First-principles data

Crystal; Space group; System; Theory; Result
trigonal MnNb2S4Se2; P3m1; in the ferromagnetic phase; rev-vdW-DF2; net magnetization 0.27 μB/atom
trigonal Co2F6Pb; P-31m; -; PBEsol+DMFT; "largest paramagnetic-state d-shell local moment at long times 2.927 Bohr magnetons; largest instantaneous d-electron local moment 2.939 Bohr magnetons"